Calculated properties

C12H26S2 in P-1 by DFT-HSE06 -> computed min. direct gap 5.85 eV, computed band gap with SOC 5.66 eV
Sr2BN2F in Pnma, at 300 kelvin by DFT-r2SCAN -> force from third-order IFCs as % of that from second-order IFCs at classical thermal displacements 18, percentage of the inverse lifetime of heat-carrying phonons due to four-phonon collisions 20, percentage of κ_lat carried by phonon coherences 10
RhNiNa2O4 in P2/m by r²SCAN+U -> local magnetic moment on Ni 1.57 Bohr magnetons, local magnetic moment on Rh -0.40 Bohr magnetons
MoO2Cl2·H2O in Pmn2_1 by r²SCAN+rVV10 -> C44 10.0 GPa, C55 13.9 GPa, C66 16.3 GPa
In4Se3 (tetraindium triselenide) in Pnnm, holes by r²SCAN+SOC (remark: The undoped crystal's own electrons and holes change the coefficient by 10 μV/K or more up to 10¹⁸ per cm³ at 600 K and up to 10¹⁹ at 900 K, and the second set's often at heavier doping and lower temperature too. Those values, of which some even have their sign reversed, hang on the gap, and on giving electrons and holes the same relaxation time. r2SCAN usually makes a gap too narrow. HSE06 gives these bands a gap of 0.59 eV) -> largest ratio of power factor to scattering time at 300 K 3.4 ×10¹⁰ W/(m K² s), largest ratio of power factor to scattering time at 600 K 6.7 ×10¹⁰ W/(m K² s), largest ratio of power factor to scattering time at 900 K 10 ×10¹⁰ W/(m K² s)
Fe2YbGe2 in I4/mmm by DFT-r2SCAN -> V_zz at the Fe nucleus 0.34 ×10²¹ V/m², η_Q(Fe) 0.00, V_zz at the Ge nucleus 6.61 ×10²¹ V/m², η_Q(Ge) 0.00, absolute value of eQV_zz/h at the germanium nucleus 31.3 MHz, highest NQR transition frequency for Ge 5.22 MHz
Pca2_1 ZrO2(110)/F-43m InAs(110) stack by r²SCAN+rVV10 -> ideal work of separation (W_sep) 0.727 J/m², shortest distance across the interface 2.09 angstrom, interface dipole potential -1.45 eV
Zr2HfS3Se3 in R3, sheet, 2 monolayers by HSE06+D3 -> cleavage energy E_cl 0.25 J/m²
Ir2CeGe2 in P4/nmm by DFT-r2SCAN -> CIELAB lightness L* 77, a* coordinate in CIELAB color space -4, CIELAB b* 5, chroma in the CIE L*a*b* colour space 6
Ga2Sc6N in Fm-3m, (001) in-plane biaxial strain of -0.5% by DFT-r2SCAN -> density of electronic states g(E) within roughly 0.2 eV on either side of the Fermi level 0.912 states/eV per atom, strain energy E_s 0.384 meV atom⁻¹, average in-plane stress (tensile positive) -0.718 GPa
RuTa5 in P4/mmm by DFT-r2SCAN -> phonon contribution to the basal-plane electrical resistivity at 300 K 10.89 μΩ-cm, 300 K lattice-scattering resistivity along c 29.71 μΩ-cm, total EPC strength λ 0.453, electronic MFP λ_e (T = 300 K) 7.089 nm
Sc4BS3 in Cmmm by DFT-r2SCAN -> Sc 3d partial density of states at the Fermi level per eV per Sc atom 0.37, B 2p partial density of states at the Fermi level per eV per B atom 0.13, S 3p partial density of states at the Fermi level per eV per S atom 0.043
Ta2PdO6 in Cmmm by WC (remark: doubtful: it includes the strain energy of another functional's geometry) -> total-energy difference E − E(ordered P42/mnm) 38.85 meV atom⁻¹
HfBi2CaO6 in R3, La_{Ca} by r²SCAN with HSE06 band edges -> E(-1/+1) - E_VBM 3.12 eV, E_CBM - E(-1/+1) 1.17 eV
ZrSiSe in P4/nmm by r²SCAN+SOC (remark: The undoped crystal's own electrons and holes change the coefficient by 10 μV/K or more up to 10²⁰ per cm³ at 300 K, up to 10²⁰ at 600 K and up to 10²¹ at 900 K, and the second set's often at heavier doping and lower temperature too. Those values hang on the overlap, and on giving electrons and holes the same relaxation time. r2SCAN can close a real gap. HSE06 gives these bands no gap) -> intrinsic conductivity per unit relaxation time (σ/τ) at T = 300 K 69 ×10¹⁸ per Ω m s, intrinsic conductivity per unit relaxation time (σ/τ) at T = 600 K 97 ×10¹⁸ per Ω m s, intrinsic conductivity per unit relaxation time (σ/τ) at T = 900 K 130 ×10¹⁸ per Ω m s
AlZn7 in Fm-3m, Si_{Al}, site fraction 1/4 by DFT-PBEsol (remark: doubtful) -> energy of substitution 0.54 eV